Simulation summary

Q: What does DFT (r2SCAN) give for Sn-site Tl (Tl_Sn) in beta-SnTe (sublattice concentration 1/16) (remark: doubtful)?
A: The substitution energy is -0.1 eV.

Q: What does DFT (r2SCAN) give for ordered Pd3Ga0.75Al0.25 (P4/mmm)?
A: The ⟨q_Bader⟩(Pd) is -0.32 e, the ⟨q_Bader⟩(Ga) is 0.69 e and the ⟨q_Bader⟩(Al) is 1.79 e.

Task: estimate the r2SCAN shifted to the HSE06 gap result for KNa2NiO2 (P2_1/c).
Answer: refractive index n (λ → ∞) 1.74, high-frequency dielectric constant 3.03, refractive index at 589 nm 1.79, optical birefringence (λ → ∞) 0.050, optical birefringence at 589 nm 0.057 and Abbe value 21

Q: What does DFT (r2SCAN) give for Ni3Sn2In (Cmcm)?
A: The atomic volume is 17 A^3/atom.

Q: What does r2SCAN+rVV10 give for In6SnBi2 (Amm2)?
A: The energy width ΔE of the hyperbolic window is 0.00 eV and the average interband ε₂ between 800 and 2500 nm is 81.

Q: What does a thermal average over PBEsol's bands (fitted to HSE06's) give for ilmenite-type LiNbO3 (R-3)?
A: The valence-band conductivity effective mass based on HSE06 bands is 2.034 m0.

Q: What does hybrid DFT (HSE06) give for BiCu3O6 (Cmmm)?
A: The computed band gap Eg is 0.0 eV.

Q: What does DFT (r2SCAN) give for Rh2GaAl (P4/mmm)?
A: The imaginary part of the dielectric constant due to interband transitions at 3 eV is 12 and the imaginary part of the dielectric constant due to interband transitions at 5 eV is 5.0.

Task: estimate the r2SCAN+rVV10 and r2SCAN result for CsErSiS4 (P2_12_12_1) (remark: signs depend on the cell's orientation).
Answer: piezoelectric modulus e14 0.01 C m⁻², piezoelectric modulus e25 0.02 C m⁻² and piezoelectric modulus e36 -0.04 C m⁻²

Q: What does DFT (PBEsol) give for La6Bi3PSe2 (C2/m)?
A: The E_f is -1.5 eV atom⁻¹.

Q: What does DFT (PBEsol) give for Pt2In (P6_3/mmc)?
A: The atomic volume is 17 A^3/atom.

Task: estimate the DFT (r2SCAN) result for SrLu2S4 (Fd-3m).
Answer: frequency of the lowest Γ-point optical mode (negative values denote imaginary frequencies) 54.87 cm^-1, relative permittivity εr (electronic contribution, averaged over directions) 4.641, n∞ (orientational average) 2.154 and Δn (ne − no) 0.000